famatinite-type Ga3InN4 / GFN1-xTB (tight binding) / unit-cell volume 220.6 Å³ / number of formula units Z 2